{"formula": "rhombohedral In₂AlBO₆", "sg": "R32", "xc": "MACE-MPA-0 (machine-learned potential)", "unit cell volume (hexagonal axes) [Å³]": 351.1, "number of formula units Z": 3}